Calculated properties

BaSr (#221)
functional: MS1
unit cell volume: 124.8 Å³
number of atoms in the cell: 2

In2GaAlP3Sb (Cm)
functional: optB88-vdW
unit cell volume: 414.4 Å³
number of formula units Z: 2